First-principles data

Within r2SCAN, tetragonal BaCaMnZn₂As₂O₂ [No. 107] is found to have a unit-cell volume of 324.6 Å³ and a number of atoms in the cell of 18.